{"compound": "La5Fe2Al3", "space_group": "Cmcm", "method": "PBE", "unit-cell volume [Å³]": 1032, "number of formula units Z": 4, "volume per atom [Å³]": 25.81}
{"compound": "Al2STeSe", "space_group": "Cc", "method": "PBEsol", "unit-cell volume [Å³]": 520.0, "number of formula units Z": 4, "volume per atom [Å³]": 26.00}
{"compound": "Tl2BrI", "space_group": "P4/mmm", "method": "PBE", "unit-cell volume (4 atoms) [Å³]": 168.5}
{"compound": "CaNaAuGeS4", "space_group": "C2", "method": "PBEsol", "conventional cell volume (16 atoms) [Å³]": 365.7}
{"compound": "BeMoN2", "space_group": "R3m", "method": "r2SCAN", "unit cell volume (hexagonal axes) [Å³]": 105.5, "number of formula units Z": 3}
{"compound": "La2Cu4InGa3", "space_group": "P-4m2", "method": "r2SCAN", "unit cell volume [Å³]": 190.9, "number of formula units Z": 1}
{"compound": "Li3PmHo2Te6", "space_group": "C2/m", "method": "r²SCAN+rVV10", "cell volume V (24 atoms) [Å³]": 685.9, "volume per atom [Å³]": 28.58}
{"compound": "Ti2Mo2ZnC3", "space_group": "P6_3/mmc", "method": "r2SCAN", "unit cell volume (Z = 2) [Å³]": 185.0}
{"compound": "KRb3Li4Te4", "space_group": "Pmm2", "method": "r2SCAN", "conventional cell volume (12 atoms) [Å³]": 384.1}
{"compound": "Ba2SrAs2", "space_group": "P-3m1", "method": "PBE", "cell volume (5 atoms) [Å³]": 184.4}
{"compound": "YAg2", "space_group": "I4/mmm", "method": "PBEsol", "volume of the unit cell (Z = 2) [Å³]": 122.9}
{"compound": "SrMgAu2Ga2", "space_group": "P-3m1", "method": "PBEsol", "volume of the unit cell (6 atoms) [Å³]": 125.7}